Computed values

Within r2SCAN meta-GGA, AuIn3La (I4mm) is found to have a per-atom electron population of the occupied La(5d) states of 2.0, a lanthanum 5d band centre (filled states only, Fermi level at zero) of -2.10 eV, a per-atom electron population of the occupied La(4f) states of 0.2, a lanthanum 4f band centre (filled states only, Fermi level at zero) of -1.34 eV, a per-atom electron population of the occupied Au(5d) states of 9.5 and a gold 5d band centre (filled states only, Fermi level at zero) of -5.13 eV. Within r2SCAN meta-GGA, Al2C2Cr3Ti (P3m1) is found to have a per-atom electron population of the occupied Ti(3d) states of 2.9, a titanium 3d band centre (filled states only, Fermi level at zero) of -2.60 eV, a per-atom electron population of the occupied Cr(3d) states of 5.1, a chromium 3d band centre (filled states only, Fermi level at zero) of -2.59 eV, a per-atom electron population of the occupied Al(3p) states of 2.2 and an aluminum 3p band centre (filled states only, Fermi level at zero) of -3.50 eV. Within r2SCAN meta-GGA, BaO3RhSr (C2/m) is found to have a per-atom electron population of the occupied Ba(5p) states of 5.9, a barium 5p band centre (filled states only, Fermi level at zero) of -12.17 eV, a per-atom electron population of the occupied Rh(4d) states of 7.6, a rhodium 4d band centre (filled states only, Fermi level at zero) of -2.24 eV, a per-atom electron population of the occupied O(2p) states of 5.1 and an oxygen 2p band centre (filled states only, Fermi level at zero) of -3.34 eV. Within r2SCAN meta-GGA, FeRhSc4 (C2/c) is found to have a per-atom electron population of the occupied Sc(3d) states of 1.8, a scandium 3d band centre (filled states only, Fermi level at zero) of -1.66 eV, a per-atom electron population of the occupied Fe(3d) states of 6.9, an iron 3d band centre (filled states only, Fermi level at zero) of -2.12 eV, a per-atom electron population of the occupied Rh(4d) states of 8.5 and a rhodium 4d band centre (filled states only, Fermi level at zero) of -2.80 eV. Within r2SCAN meta-GGA, Pd2ScSn2Zr (R3m) is found to have a per-atom electron population of the occupied Sc(3d) states of 1.7, a scandium 3d band centre (filled states only, Fermi level at zero) of -1.65 eV, a per-atom electron population of the occupied Zr(4d) states of 2.9, a zirconium 4d band centre (filled states only, Fermi level at zero) of -1.87 eV, a per-atom electron population of the occupied Pd(4d) states of 9.2 and a palladium 4d band centre (filled states only, Fermi level at zero) of -3.49 eV. C8H21NO4S (P-1) was studied in r2SCAN+rVV10, where its per-atom electron population of the occupied N(2p) states equals 3.8, its occupied N 2p band centre relative to the VBM equals -6.79 eV, its per-atom electron population of the occupied S(3p) states equals 1.3 and its occupied S 3p band centre relative to the VBM equals -5.95 eV. Ca2InRh4Sb3 (P-4m2) was studied in r2SCAN meta-GGA, where its per-atom electron population of the occupied Rh(4d) states equals 8.6, its rhodium 4d band centre (filled states only, Fermi level at zero) equals -2.57 eV, its per-atom electron population of the occupied In(5s) states equals 1.2, its indium 5s band centre (filled states only, Fermi level at zero) equals -6.09 eV, its per-atom electron population of the occupied In(5p) states equals 2.2 and its per-atom electron population of the occupied Sb(5s) states equals 1.6. Ca2Cl7Fr3 (I4/mmm) was studied in r2SCAN+rVV10, where its per-atom electron population of the occupied Cl(3p) states equals 5.8 and its occupied Cl 3p band centre relative to the VBM equals -0.82 eV. Nb3InSn (P21/m) was studied in r2SCAN meta-GGA, where its per-atom electron population of the occupied Sn(5s) states equals 1.2, its tin 5s band centre (filled states only, Fermi level at zero) equals -8.26 eV, its per-atom electron population of the occupied Sn(5p) states equals 2.7 and its tin 5p band centre (filled states only, Fermi level at zero) equals -3.51 eV. Within r2SCAN meta-GGA, Pd3Sn2Te2 (P2_1/c) is found to have a per-atom electron population of the occupied Te(5s) states of 1.8, a tellurium 5s band centre (filled states only, Fermi level at zero) of -11.85 eV, a per-atom electron population of the occupied Te(5p) states of 4.2 and a tellurium 5p band centre (filled states only, Fermi level at zero) of -3.61 eV. Within r2SCAN+rVV10, NH4Sb(PO4)F·H2O (P-1) is found to have a per-atom electron population of the occupied F(2p) states of 5.6 and an occupied F 2p band centre relative to the VBM of -4.15 eV. Within r2SCAN+U+rVV10, Cl12K5V3 (P-62m) is found to have a per-atom electron population of the occupied K(3p) states of 6.0, a potassium 3p band centre (filled states only, Fermi level at zero) of -13.11 eV, a per-atom electron population of the occupied V(3d) states of 3.5, a vanadium 3d band centre (filled states only, Fermi level at zero) of -1.58 eV, a per-atom electron population of the occupied Cl(3p) states of 5.6 and a chlorine 3p band centre (filled states only, Fermi level at zero) of -3.40 eV. Within r2SCAN meta-GGA, AuC2GeV4 (P-6m2) is found to have a per-atom electron population of the occupied Ge(4p) states of 2.9, a germanium 4p band centre (filled states only, Fermi level at zero) of -4.03 eV, a per-atom electron population of the occupied C(2p) states of 3.3 and a carbon 2p band centre (filled states only, Fermi level at zero) of -4.75 eV. Within r2SCAN meta-GGA, TiTaGe2Sb2 (P4mm) is found to have a per-atom electron population of the occupied Ti(3d) states of 3.1, a titanium 3d band centre (filled states only, Fermi level at zero) of -1.72 eV, a per-atom electron population of the occupied Ta(5d) states of 4.2, a tantalum 5d band centre (filled states only, Fermi level at zero) of -2.63 eV, a per-atom electron population of the occupied Ge(4s) states of 1.3 and a germanium 4s band centre (filled states only, Fermi level at zero) of -8.98 eV. CsMo2O8Y (P2/c) was studied in r2SCAN meta-GGA, where its per-atom electron population of the occupied Cs(5p) states equals 6.0, its occupied Cs 5p band centre relative to the VBM equals -5.95 eV, its per-atom electron population of the occupied Y(4d) states equals 1.1, its occupied Y 4d band centre relative to the VBM equals -2.91 eV, its per-atom electron population of the occupied Mo(4d) states equals 3.4 and its occupied Mo 4d band centre relative to the VBM equals -3.74 eV. F8NaScSn2 (P-1) was studied in r2SCAN+rVV10, where its per-atom electron population of the occupied F(2p) states equals 5.6 and its occupied F 2p band centre relative to the VBM equals -3.73 eV. PtRh2Sn4 (C2/m) was studied in r2SCAN meta-GGA, where its per-atom electron population of the occupied Rh(4d) states equals 8.5, its rhodium 4d band centre (filled states only, Fermi level at zero) equals -2.42 eV, its per-atom electron population of the occupied Pt(5d) states equals 9.1, its platinum 5d band centre (filled states only, Fermi level at zero) equals -3.48 eV, its per-atom electron population of the occupied Sn(5s) states equals 1.4 and its tin 5s band centre (filled states only, Fermi level at zero) equals -7.39 eV. Within r2SCAN+rVV10, Ba2RhRuSi2 (P-4m2) is found to have a per-atom electron population of the occupied Ba(5p) states of 6.0, a barium 5p band centre (filled states only, Fermi level at zero) of -13.93 eV, a per-atom electron population of the occupied Ru(4d) states of 7.6, a ruthenium 4d band centre (filled states only, Fermi level at zero) of -2.42 eV, a per-atom electron population of the occupied Rh(4d) states of 8.5 and a rhodium 4d band centre (filled states only, Fermi level at zero) of -3.05 eV. As4FeV3 (Pm) was studied in r2SCAN meta-GGA, where its per-atom electron population of the occupied As(4p) states equals 3.8 and its arsenic 4p band centre (filled states only, Fermi level at zero) equals -3.67 eV. In9Y3Zn2 (Immm) was studied in r2SCAN meta-GGA, where its per-atom electron population of the occupied In(5p) states equals 2.2 and its indium 5p band centre (filled states only, Fermi level at zero) equals -3.48 eV. Within r2SCAN meta-GGA, Ba8Pt2RhZn (P2/m) is found to have a per-atom electron population of the occupied Ba(5p) states of 6.0, a barium 5p band centre (filled states only, Fermi level at zero) of -14.20 eV, a per-atom electron population of the occupied Rh(4d) states of 9.1, a rhodium 4d band centre (filled states only, Fermi level at zero) of -1.70 eV, a per-atom electron population of the occupied Pt(5d) states of 9.5 and a platinum 5d band centre (filled states only, Fermi level at zero) of -2.91 eV. F6NaRbTc (P-31c) was studied in r2SCAN meta-GGA, where its per-atom electron population of the occupied Rb(4p) states equals 6.0, its occupied Rb 4p band centre relative to the VBM equals -8.79 eV, its per-atom electron population of the occupied Tc(4d) states equals 4.5, its occupied Tc 4d band centre relative to the VBM equals -3.21 eV, its per-atom electron population of the occupied F(2p) states equals 5.6 and its occupied F 2p band centre relative to the VBM equals -3.95 eV. K2NpS4Tl (P2/m) was studied in r2SCAN+rVV10, where its per-atom electron population of the occupied Np(5f) states equals 3.9, its occupied Np 5f band centre relative to the VBM equals -1.04 eV, its per-atom electron population of the occupied S(3p) states equals 4.6 and its occupied S 3p band centre relative to the VBM equals -2.08 eV. CeLa2Li3S6 (C2/m) was studied in r2SCAN meta-GGA, where its per-atom electron population of the occupied S(3p) states equals 4.8 and its occupied S 3p band centre relative to the VBM equals -3.18 eV. Within r2SCAN+rVV10, C10H7BrN2 (P2_1/c) is found to have a per-atom electron population of the occupied Br(4p) states of 5.0 and an occupied Br 4p band centre relative to the VBM of -2.91 eV. Within r2SCAN meta-GGA, BiIn2O8W (Cmmm) is found to have a per-atom electron population of the occupied Bi(6s) states of 1.5, a bismuth 6s band centre (filled states only, Fermi level at zero) of -8.88 eV, a per-atom electron population of the occupied Bi(6p) states of 1.1, a bismuth 6p band centre (filled states only, Fermi level at zero) of -4.91 eV, a per-atom electron population of the occupied In(5s) states of 0.5 and an indium 5s band centre (filled states only, Fermi level at zero) of -6.05 eV. Within r2SCAN meta-GGA, U2SbO2 (I4/mmm) is found to have a per-atom electron population of the occupied U(6d) states of 1.8, a uranium 6d band centre (filled states only, Fermi level at zero) of -4.68 eV, a per-atom electron population of the occupied U(5f) states of 3.0, a uranium 5f band centre (filled states only, Fermi level at zero) of -0.92 eV, a per-atom electron population of the occupied Sb(5s) states of 1.5 and an antimony 5s band centre (filled states only, Fermi level at zero) of -9.21 eV. GaRh2 (I4/mmm) was studied in r2SCAN meta-GGA, where its per-atom electron population of the occupied Rh(4d) states equals 8.3, its rhodium 4d band centre (filled states only, Fermi level at zero) equals -2.52 eV, its per-atom electron population of the occupied Ga(4s) states equals 1.0, its gallium 4s band centre (filled states only, Fermi level at zero) equals -7.67 eV, its per-atom electron population of the occupied Ga(4p) states equals 2.1 and its gallium 4p band centre (filled states only, Fermi level at zero) equals -4.34 eV. YRuGeSi (P21/m) was studied in r2SCAN meta-GGA, where its per-atom electron population of the occupied Ge(4p) states equals 2.9, its germanium 4p band centre (filled states only, Fermi level at zero) equals -3.33 eV, its per-atom electron population of the occupied Si(3p) states equals 2.7 and its silicon 3p band centre (filled states only, Fermi level at zero) equals -4.26 eV. NdCdPO (R-3m) was studied in r2SCAN meta-GGA, where its per-atom electron population of the occupied O(2p) states equals 4.9 and its occupied O 2p band centre relative to the VBM equals -3.80 eV. FeLaNi2 (P6_3/mmc) was studied in r2SCAN meta-GGA, where its per-atom electron population of the occupied Ni(3d) states equals 8.8 and its nickel 3d band centre (filled states only, Fermi level at zero) equals -2.04 eV. Within r2SCAN+U, I5PPu4 (C2/m) is found to have a per-atom electron population of the occupied Pu(6d) states of 1.9, a per-atom electron population of the occupied Pu(5f) states of 5.7, a plutonium 5f band centre (filled states only, Fermi level at zero) of -1.12 eV, a per-atom electron population of the occupied P(3p) states of 3.6, a phosphorus 3p band centre (filled states only, Fermi level at zero) of -3.00 eV and a per-atom electron population of the occupied I(5p) states of 5.1.